DFT results

[PBEsol] Y3AgIr2 [P-3m1, #164]: cell volume V = 121.8 Å³, number of formula units Z = 1
[r2SCAN] Nb3P [I-4, #82]: unit cell volume = 527.4 Å³, number of atoms in the cell = 32
[SevenNet-0 (machine-learned potential)] Cs2RbGaF6 [R-3, #148]: unit cell volume (hexagonal axes) = 608.9 Å³, number of formula units Z = 3
[PET-OMat-S (machine-learned potential)] Sc2CoIn8 [P4/mmm, #123]: unit cell volume (Z = 1) = 244.9 Å³
[r²SCAN+D4] CaFeSi2O6 [C2/c]: unit-cell volume (40 atoms) = 445.2 Å³
[PET-OMat-S (machine-learned potential)] SnGeSi6O16 [C2]: volume of the unit cell (48 atoms) = 766.4 Å³
[PBEsol] ScIn2AlN4 [P2/m, #10]: unit cell volume = 89.68 Å³, number of atoms in the cell = 8, volume per atom = 11.21 Å³
[PBEsol] Cd6S4SeTe [P3m1, #156]: volume of the unit cell = 322.1 Å³, number of atoms in the cell = 12